{"compound": "Cd3Pb4S3Se4", "space_group": "R3m, no. 160", "method": "r²SCAN", "volume of the conventional unit cell (hexagonal axes) [Å³]": 1063, "number of atoms in the cell": 42, "volume per atom [Å³]": 25.31}